1. RbZn4P3 (P4/mmm): PBEsol, harmonic maximum phonon frequency (PBEsol) 318 cm⁻¹, PBEsol minimum phonon frequency ω$_{min}$ (negative if imaginary, otherwise set to 0) 0 cm⁻¹, lowest ω$_{opt}$(Γ) (PBEsol, negative if imaginary) 52 cm⁻¹, constant-volume heat capacity at 298 K (PBEsol, harmonic approximation) 187.2 J/(mol K), average Rb vibrational frequency (PBEsol) 65 cm⁻¹, PBEsol rms displacement of Rb along one axis at 298 K 0.153 angstrom